Calculated properties

r2SCAN predicts that monoclinic La1 O3 Pt1 (P21/m) has a formation energy relative to the convex hull of 102 meV per atom, an E_coh per atom of 5.76 eV/atom, a D(E_F) of 0.23 per eV per atom, a bare Sommerfeld coefficient of 2.75 mJ/(mol K²), a density of 8.74 g/cc and a heat of formation with spin-orbit effects included of -2.146 eV/atom.

r2SCAN+rVV10 predicts that hexagonal Bi5 Ce3 Mn1 (P63/mcm) has a formation energy relative to the convex hull of 25 meV per atom, an E_coh per atom of 4.00 eV/atom, a D(E_F) of 0.65 per eV per atom, a bare Sommerfeld coefficient of 13.86 mJ/(mol K²), a density of 9.78 g/cc and a heat of formation with spin-orbit effects included of -0.763 eV/atom.

r2SCAN gives Au2Ga2Al (P63/mmc) a formation energy relative to the convex hull of 23 meV per atom, an E_coh per atom of 3.50 eV/atom, a D(E_F) of 0.25 per eV per atom, a bare Sommerfeld coefficient of 3.00 mJ/(mol K²), a density of 10.04 g/cc and a heat of formation with spin-orbit effects included of -0.310 eV/atom.

r2SCAN+rVV10 predicts that rhombohedral S1 Sb1 Y2 (R-3m) has a formation energy relative to the convex hull of 49 meV per atom, an E_coh per atom of 5.45 eV/atom, a D(E_F) of 0.39 per eV per atom, a bare Sommerfeld coefficient of 3.68 mJ/(mol K²), a density of 5.50 g/cc and a heat of formation with spin-orbit effects included of -1.809 eV/atom.

r2SCAN gives KGaH4 (Pnma) a constant-volume heat capacity (Cv, 50 K) of 31.8 J/(mol K), a constant-volume heat capacity (Cv, 100 K) of 49.8 J/(mol K), a constant-volume heat capacity (Cv, 200 K) of 69.6 J/(mol K), a constant-volume heat capacity (Cv, 298 K) of 84.0 J/(mol K), a constant-volume heat capacity (Cv, 600 K) of 112.8 J/(mol K) and a constant-volume heat capacity (Cv, 1000 K) of 130.8 J/(mol K).

r2SCAN predicts that ScTe (P63/mmc) has a S_vib(50 K) of 9.6 J/(mol K), a S_vib(100 K) of 28.4 J/(mol K), a S_vib(200 K) of 56.8 J/(mol K), a S_vib(298 K) of 75.4 J/(mol K), a S_vib(600 K) of 109.6 J/(mol K) and a S_vib(1000 K) of 134.8 J/(mol K).

r2SCAN predicts that Pt4Cu7 (P1) has a formation energy relative to the convex hull of 41 meV per atom, an E_coh per atom of 4.67 eV/atom, a D(E_F) of 0.41 per eV per atom, a bare Sommerfeld coefficient of 10.7 mJ/(mol K²), a density of 14.19 g/cc and a heat of formation with spin-orbit effects included of -0.121 eV/atom.

r2SCAN gives Mg5Zn3 (P63/mcm) a formation energy relative to the convex hull of 31 meV per atom, an E_coh per atom of 1.68 eV/atom, a D(E_F) of 0.25 per eV per atom, a bare Sommerfeld coefficient of 4.64 mJ/(mol K²) and a density of 3.44 g/cc.

r2SCAN predicts that orthorhombic Co4 Zn9 Zr11 (Cmmm) has a formation energy relative to the convex hull of 8 meV per atom, an E_coh per atom of 4.27 eV/atom, a D(E_F) of 0.55 per eV per atom, a bare Sommerfeld coefficient of 31.2 mJ/(mol K²) and a density of 7.28 g/cc.

r2SCAN+rVV10, quasi-harmonic to first order, at constant pressure, with the electrons' part, if any gives NiAs-type titanium monoantimonide (TiSb) a C_p(300 K) from r2SCAN of 48.4 J/(mol K).

r2SCAN gives monoclinic Ni1 P4 Tc3 (Pm) a formation energy relative to the convex hull of 0.0 meV per atom, an E_coh per atom of 5.25 eV/atom, a D(E_F) of 0.23 per eV per atom, a bare Sommerfeld coefficient of 4.32 mJ/(mol K²) and a density of 7.47 g/cc.

r2SCAN gives tetragonal Ir1 Mo1 Ni2 (I-4m2) a formation energy relative to the convex hull of 15 meV per atom, an E_coh per atom of 5.67 eV/atom, a D(E_F) of 0.78 per eV per atom, a bare Sommerfeld coefficient of 7.36 mJ/(mol K²), a density of 13.33 g/cc and a heat of formation with spin-orbit effects included of -0.163 eV/atom.

PBEsol+DMFT gives tetragonal Lu1 P2 Ru2 (I4/mmm) a coefficient of the T-linear term in the electronic heat capacity of 4.355 mJ/(mol K²).

r2SCAN predicts that Sr2RhPt3Ga4 (P-4m2) has a formation energy relative to the convex hull of 0.0 meV per atom, an E_coh per atom of 4.66 eV/atom, a D(E_F) of 0.38 per eV per atom, a bare Sommerfeld coefficient of 8.9 mJ/(mol K²), a density of 9.75 g/cc and a heat of formation with spin-orbit effects included of -0.900 eV/atom.

r2SCAN predicts that tetragonal ordered TaW0.5Mo0.5 (P4/mmm) has a formation energy relative to the convex hull of 8 meV per atom, an E_coh per atom of 7.53 eV/atom, a D(E_F) of 0.69 per eV per atom, a bare Sommerfeld coefficient of 3.26 mJ/(mol K²), a density of 15.95 g/cc and a heat of formation with spin-orbit effects included of -0.151 eV/atom.

r2SCAN gives GdAgGe (P-62m) a formation energy relative to the convex hull of 0.0 meV per atom, an E_coh per atom of 4.26 eV/atom, a D(E_F) of 0.08 per eV per atom, a bare Sommerfeld coefficient of 0.57 mJ/(mol K²) and a density of 8.86 g/cc.

r2SCAN+rVV10 gives tetragonal Ag2 Si1 Te4 (I-42m) a formation energy relative to the convex hull of 95 meV per atom, an E_coh per atom of 3.00 eV/atom, a D(E_F) of 0.66 per eV per atom, a bare Sommerfeld coefficient of 10.78 mJ/(mol K²), a density of 5.97 g/cc and a heat of formation with spin-orbit effects included of 0.018 eV/atom.

r2SCAN gives Ni2IrGa (P4/mmm) a formation energy relative to the convex hull of 23 meV per atom, an E_coh per atom of 5.06 eV/atom, a D(E_F) of 0.69 per eV per atom, a bare Sommerfeld coefficient of 6.52 mJ/(mol K²), a density of 12.86 g/cc and a heat of formation with spin-orbit effects included of -0.237 eV/atom.

r2SCAN predicts that tetragonal La2 Mn1 Pd9 (P4/mmm) has a formation energy relative to the convex hull of 31 meV per atom, an E_coh per atom of 4.64 eV/atom, a D(E_F) of 0.50 per eV per atom, a bare Sommerfeld coefficient of 14.3 mJ/(mol K²) and a density of 10.28 g/cc.

r2SCAN, quasi-harmonic to first order, at constant pressure, with the electrons' part, if any gives triclinic ordered ZrGe0.125Si0.875 (P-1) a C_p(300 K) from r2SCAN of 45.0 J/(mol K).

r2SCAN predicts that orthorhombic Ni1 P2 V1 (Pnma) has a formation energy relative to the convex hull of 5 meV per atom, an E_coh per atom of 4.73 eV/atom, a D(E_F) of 0.32 per eV per atom, a bare Sommerfeld coefficient of 3.04 mJ/(mol K²) and a density of 5.83 g/cc.

PET-OMAD-S (machine-learned potential) gives tetragonal B2 C1 Se1 (I-42d) a S(298.15 K) of 40.28 J/(mol K).

r2SCAN+rVV10 predicts that Cs2S2 (Immm) has a S_vib(50 K) of 44.8 J/(mol K), a S_vib(100 K) of 92.8 J/(mol K), a S_vib(200 K) of 152.0 J/(mol K), a S_vib(298 K) of 189.6 J/(mol K), a S_vib(600 K) of 257.2 J/(mol K) and a S_vib(1000 K) of 308.0 J/(mol K).

PBEsol+DMFT predicts that C15 NbCr2 (under biaxial strain of +0.5% in the (001) plane) has a coefficient of the T-linear term in the electronic heat capacity of 11.007 mJ/(mol K²).

r2SCAN predicts that LuSc2Pd4Si4 (Immm) has a formation energy relative to the convex hull of 0.0 meV per atom, an E_coh per atom of 5.29 eV/atom, a D(E_F) of 0.46 per eV per atom, a bare Sommerfeld coefficient of 12.0 mJ/(mol K²) and a density of 7.40 g/cc.

r2SCAN gives ScAlSi2 (I-4m2) a formation energy relative to the convex hull of 148 meV per atom, an E_coh per atom of 4.56 eV/atom, a D(E_F) of 0.36 per eV per atom, a bare Sommerfeld coefficient of 3.44 mJ/(mol K²) and a density of 3.38 g/cc.

PBEsol+DMFT predicts that LiRuPdIn (F-43m) has a coefficient of the T-linear term in the electronic heat capacity of 11.188 mJ/(mol K²).

PBEsol+DMFT gives hexagonal Co1 Ti5 (P63/mmc) a coefficient of the T-linear term in the electronic heat capacity of 22.038 mJ/(mol K²).

PET-OMat, harmonic, at constant volume, on a structure that the potential relaxed and DFT didn't gives triclinic Ag2 Fe2 O5 Zr1 (P-1) a lattice specific heat C_v at 298 K (harmonic phonons, ML potential) of 206 J/(mol K).

r2SCAN gives tetragonal Ru4 Sm1 Sn6 (I-42m) (remark: 4f levels left out) a formation energy relative to the convex hull of 0.0 meV per atom, a D(E_F) of 0.59 per eV per atom, a bare Sommerfeld coefficient of 15.2 mJ/(mol K²), a density of 9.06 g/cc and a heat of formation with spin-orbit effects included of -0.342 eV/atom.

PBEsol+DMFT predicts that cubic Cr2 Ta1 W1 (Fm-3m) has a coefficient of the T-linear term in the electronic heat capacity of 6.836 mJ/(mol K²).

r2SCAN predicts that orthorhombic B1 F8 Tl2 (C222) has a formation energy relative to the convex hull of 71 meV per atom, an E_coh per atom of 3.92 eV/atom, a D(E_F) of 0.14 per eV per atom, a bare Sommerfeld coefficient of 3.5 mJ/(mol K²), a density of 5.80 g/cc and a heat of formation with spin-orbit effects included of -2.312 eV/atom.